formula, space group, case, functional, remark, result, observed
tetragonal ZrO₂ (zirconium(IV) oxide), P4₂/nmc, +3% uniaxial strain along [100], r2SCAN meta-GGA, -, calculated smallest direct gap 4.548 eV, "ZrO2 (tetragonal, P42/nmc): smallest direct gap = 5.87 eV (film, nanostructure, 5 nm layers in Al2O3 nanolaminate, Al2O3 absorption subtracted, optical transmission and reflection)"
tetragonal Ru₂CaP₂, I4/mmm, -, r2SCAN meta-GGA, -, phonon energy at 50% accumulation of the 77 K electrical resistivity 12 meV, -
CaMgTi2O6, R3, -, r2SCAN meta-GGA, -, me* (DOS) 16 m0; conduction band effective density of states Nc at room temperature 1.6e+21 per cm³; CB1–CB2 separation 0.15 eV; hole eff. mass 3.0 m0; valence band DOS mass 14 m0; NV (300 K) 1.3e+21 per cm³, -
tetragonal Ir₄Cr₃W, I4/mmm, -, r2SCAN meta-GGA, "metallic, and in good metals electrons carry most of the heat", ratio of bulk to shear moduli (K/G) 1.62; longitudinal sound velocity 5.16 km/s; transverse wave speed cT 3.00 km/s; vm 3.33 km/s; ΘD 412 K; lower limit of lattice thermal conductivity 1.1 W/mK, -
CuGaTe₂(110)/AgInSe₂(110) stack, -, -, r2SCAN+rVV10 with dielectric-dependent hybrid r2SCAN band edges, not checked against measurements, hole barrier from CuGaTe₂ into AgInSe₂ 0.88 eV; electron barrier from AgInSe₂ into CuGaTe₂ 0.96 eV, -
orthorhombic NbNaKOF₅, Pna2₁, at 300 K, r2SCAN meta-GGA, -, median mean free path of heat carriers 8.1 nm; v_median of heat-carrying phonons 1.9 km/s; median relaxation time τ of the heat carriers 3.7 ps, -
tetragonal IrMo, P4/mmm, -, RPA@r2SCAN, -, formation energy -0.31 eV per atom, -
tetragonal Hf₃Ba₄S₁₀, I4/mmm, "(100) facet, terminated by Hf3Ba4S10 over Hf3Ba4S10, from the bulk band edges", r2SCAN+rVV10, -, surface EA 4.04 eV, -
triclinic Mg₃(PO₄)₂ (magnesium orthophosphate), P1̄, -, r2SCAN shifted to the HSE06 gap, -, photon energy hν at the 1 per micron onset of direct absorption 7.73 eV; calculated absorption onset energy minus bandgap 0.67 eV; photon energy hν at the 10 per micron onset of direct absorption 8.73 eV; α_dir(589 nm) 0.00 per μm; ideal PCE at 0.5 μm absorber thickness (direct transitions only) 0.0 %, -
triclinic MoLuO₄Cl, P1̄, -, r2SCAN meta-GGA, -, nearest-neighbour Mo–O distance 1.74 angstrom; nearest-neighbour Lu–O distance 2.22 angstrom; nearest-neighbour Lu–Cl distance 2.68 angstrom, -
BaCe2CoS5, I4/mcm, -, HSE06 hybrid DFT, -, calculated direct gap Eg^dir 2.32 eV, -
tetragonal Ru₂MnTa, P4/mmm, -, r2SCAN meta-GGA, -, "plasma energy 3.19 eV; √⟨v_F²⟩ 3.65 ×10⁵ m/s; product of resistivity and mean free path 20.1 ×10⁻¹⁶ Ω m²; ωp,min 3.13 eV; largest intraband plasma frequency 3.30 eV; product of resistivity and electron mean free path along the most favourable axis 19.6 ×10⁻¹⁶ Ω m²", -
PdGeTe, Pca21, -, r2SCAN meta-GGA, -, average Bader charge of Pd -0.35 e; average Bader charge of Ge 0.44 e; average Bader charge of Te -0.09 e, -
tetragonal ReNaN₂F, P4/mmm, -, DFT (PBEsol), -, formation energy -0.60 eV per atom, -
monoclinic Co₂YLaSi₄, Pm, -, r2SCAN meta-GGA, -, elastic constant C11 222 GPa; elastic constant C12 76.4 GPa; elastic constant C13 82.1 GPa; elastic constant C22 221 GPa; elastic constant C23 71.7 GPa; elastic constant C33 204 GPa, -
Ca2Co2SiC, Immm, -, r2SCAN meta-GGA, -, absolute value of eQV_zz/h at the cobalt nucleus 55.3 MHz; highest-frequency Co NQR line 11.4 MHz; principal component of the electric field gradient at the silicon site -6.31 ×10²¹ V/m²; Si-site field-gradient asymmetry parameter 0.89; principal component of the electric field gradient at the carbon site -4.38 ×10²¹ V/m²; C-site field-gradient asymmetry parameter 0.11, -
orthorhombic Ca₂Al₂O₅ (C2A), Ima2, -, r2SCAN meta-GGA, -, s11(0 K) 6.99 1/TPa; s22(0 K) 5.23 1/TPa; s33(0 K) 4.29 1/TPa; s12(0 K) -3.07 1/TPa; s13(0 K) -1.94 1/TPa; s23(0 K) 0.09 1/TPa, -
hexagonal Ca₂Sn (dicalcium stannide), P6₃/mmc, -, r2SCAN meta-GGA, -, "ε″ (interband, 0.5 eV) 0.65; ε″ (interband, 0.75 eV) 1.5; ε″ (interband, 1 eV) 3.1; ε″ (interband, 1.25 eV) 7.0; ε″ (interband, 1.5 eV) 11; ε″ (interband, 2 eV) 27", -
CsReO4, Pnma, -, "PBE0, of the electrons alone, at long wavelengths", -, optical anisotropy Δn 0.009; refractive index 1.526, -
orthorhombic Sn₃Si₂, Imma, "neutral Si vacancy (V_Si) (site 2 of 2), 30-atom cell, Sn-rich", MACE-MPA-0 (machine-learned potential), -, formation energy E_f 1.52 eV, -
tetragonal CuSrO₂, -, at 8 GPa, OFR2, -, electronic DOS in a window of about ±0.2 eV centered on the Fermi energy 0.170 states/eV per atom; average Fermi velocity 6.965 10⁵ m/s, -
Ti3Co4Cu, R-3m, -, r2SCAN meta-GGA, -, largest sphere-integrated spin magnetic moment 1.19 μB, -
triclinic C₁₄H₂₆CoO₂₀S₂, P1̄, -, r2SCAN+U+rVV10, -, absolute value of eQV_zz/h at the sulfur nucleus 3.51 MHz; highest-frequency S NQR line 1.89 MHz, -
orthorhombic VMgO₃, Cmcm, "Ni-for-vanadium substitution (Ni_V), 25% Ni", r2SCAN meta-GGA, -, calculated maximum gap around the Fermi energy 0.545 eV; calculated HOMO-LUMO gap 0.000 eV, -
orthorhombic Ag₂CuMg₅, Pbam, -, r2SCAN meta-GGA, -, DOS at the Fermi level 0.30 per eV per atom, -
Sc2Mo3O12, Pbcn, "neutral O vacancy, O-rich", r2SCAN meta-GGA, -, formation energy E_f 5.27 eV, -
rhombohedral Ag₃SmSe₃, R3̄, -, HSE06 with independent particles, -, "electronic dielectric constant ε∞ (HSE06, IPA) 7.47; absorption coefficient α at λ = 193 nm from the HSE06 band structure 100.65 per μm", -
InHgF3, Pm-3m, -, DFT (PBEsol), -, me* 0.64 m0, -
AgSn2, I4/mmm, -, r2SCAN meta-GGA, -, "plasma energy 7.83 eV; √⟨v_F²⟩ 11.9 ×10⁵ m/s; product of resistivity and mean free path 10.4 ×10⁻¹⁶ Ω m²; ωp,min 6.29 eV; largest intraband plasma frequency 8.50 eV; product of resistivity and electron mean free path along the most favourable axis 9.12 ×10⁻¹⁶ Ω m²", -
tetragonal VTaY₂O₈, I4̄m2, -, OFR2, -, mean atomic volume 13.8 Å^3/atom, -
orthorhombic SrBi₂Nb₂O₉ (strontium bismuth niobium oxide), Cmc2₁, "F-for-O substitution (F_O), site 4a at 0 0.3 0.46, in the growth that favours it most", r2SCAN with HSE06 band edges, further charges may be stable, formation energy E_f of the defect with charge +1 for a Fermi level at the top of the valence band -2.50 eV; formation energy E_f of the defect with charge 0 for a Fermi level at the top of the valence band 0.90 eV, -
tetragonal InAuAgY₃, I4/mmm, -, DFT (PBEsol), -, "aggregate compressional wave velocity VP 3.882 km/s; speed of sound (shear waves, polycrystal) 2.014 km/s; Debye temperature from elastic constants 233.9 K", -